Within r2SCAN, Ca2InLaS4 (Imma, No. 74) (Imma order with 46% unlike pairs) is found to have an energy relative to the P2/m order of 0.032 meV/atom.